Calculated properties

formula & theory & remark & result \\
\hline
TiGe₂ (111)/PbZrO₃ (100) junction & r²SCAN+rVV10 & this method failed a lab check: work of separation & work of separation per unit area 0.66 J/m^2 \\
Y₃Ge₅ (011)/ZnSnP₂ (100) junction & r²SCAN+rVV10 & this method failed a lab check: work of separation & work of separation per unit area 1.21 J/m^2 \\
Pr₂O₂Se (0001)/Ba₂HfS₄ (001) junction & r²SCAN+rVV10 & - & work of separation per unit area 0.70 J/m^2; minimum atom–atom distance between film and substrate 2.57 Å; interfacial dipole 0.23 eV \\
Sb₂Te (0001)/As₂Te₃ (001) junction & r²SCAN+rVV10 & this method failed a lab check: work of separation & work of separation per unit area 0.385 J/m^2 \\